With SevenNet-0 (machine-learned potential), we obtain for Ni₂MgO₄ in I4₁/a a volume of the unit cell (28 atoms) of 287.2 Å³.